First-principles data

CsTa(PO4)2 (C2/m), (11-2) surface, ending in 2 O over O / r2SCAN meta-GGA / energy of filled surface states above the top of the valence band 1.11 eV / mean tensile surface stress (τ11 + τ22)/2 0.4 N/m
Ba3O26Si4Ta6 (P-62m) / r2SCAN meta-GGA / electron eff. mass (ab plane) 23 m_0 / effective electron mass in the c direction 0.41 m_0
CGeMn2Sc2Si (Cm) / r2SCAN meta-GGA / first-neighbor distance r(Mn–C) 1.84 Å / first-neighbor distance r(Mn–Si) 2.34 Å / first-neighbor distance r(Sc–C) 2.39 Å / first-neighbor distance r(Mn–Ge) 2.41 Å
Ag2SSe3SnSr (P1) / r2SCAN+rVV10 / V/N 26 Å^3/atom